Computed values

VTa2C2 (R-3m) | r²SCAN | average QTAIM charge of Ta 1.06 e | average QTAIM charge of V 1.55 e | average QTAIM charge of C -1.83 e
CuY2Ge4 (Amm2) | r²SCAN | average QTAIM charge of Y 1.67 e | average QTAIM charge of Cu -0.40 e | average QTAIM charge of Ge -0.73 e
C12H11NO3 (Pc) | r2SCAN+rVV10 | average QTAIM charge of C 0.26 e | average QTAIM charge of H 0.18 e | average QTAIM charge of O -1.26 e | average QTAIM charge of N -1.38 e
TlSb2Cl7 (P-1) | r2SCAN+rVV10 | average QTAIM charge of Tl 0.80 e | average QTAIM charge of Sb 1.70 e | average QTAIM charge of Cl -0.60 e
In2IrY8 (C2/m) | r²SCAN | average QTAIM charge of Y 1.06 e | average QTAIM charge of Ir -3.51 e | average QTAIM charge of In -2.50 e
Mo3As7 (Im-3m) | r²SCAN | average QTAIM charge of Mo 0.77 e | average QTAIM charge of As -0.33 e
Nb4FeSe8 (P6_3/mmc) | r²SCAN | average QTAIM charge of Fe 0.98 e | average QTAIM charge of Nb 1.43 e | average QTAIM charge of Se -0.84 e
In4ZnLa (P2_1/m) | r²SCAN | average QTAIM charge of La 1.36 e | average QTAIM charge of Zn -0.28 e | average QTAIM charge of In -0.27 e
Y4CNS2 (P-3m1) | r²SCAN | average QTAIM charge of Y 1.84 e | average QTAIM charge of C -2.30 e | average QTAIM charge of N -2.06 e | average QTAIM charge of S -1.49 e
AsTe5 (Cmmm) | r2SCAN+rVV10 | average QTAIM charge of As 0.15 e | average QTAIM charge of Te -0.03 e
CsTl2TaO4 (Imm2) | r²SCAN | average QTAIM charge of Cs 0.86 e | average QTAIM charge of Tl 0.70 e | average QTAIM charge of Ta 2.75 e | average QTAIM charge of O -1.25 e
C15H15ClN2O3 (P-1) | r2SCAN+rVV10 | average QTAIM charge of C 0.36 e | average QTAIM charge of H 0.07 e | average QTAIM charge of O -1.22 e | average QTAIM charge of N -1.30 e | average QTAIM charge of Cl -0.23 e